{"formula": "TaNiCo4", "sg": "F-43m, No. 216", "xc": "TM", "cell volume V (24 atoms) [Å³]": 279.1}